First-principles data

Sn$_2$Si$_3$Ge$_5$ [I$\bar{4}$m2] by DFT-PBE => volume of the conventional unit cell 501.4 Å³, number of atoms in the cell 20
In$_4$AlP$_3$Sb$_2$ [Cm] by DFT-PBEsol => volume of the conventional unit cell 550.7 Å³, number of atoms in the cell 20
orthorhombic perovskite KNbO$_3$ by WC => volume of the conventional unit cell (Z = 2) 128.2 Å³, volume per atom 12.82 Å³
Rb$_2$PdC$_2$ [P$\bar{3}$1m] by r²SCAN+rVV10 => volume of the conventional unit cell 389.2 Å³, number of formula units Z 3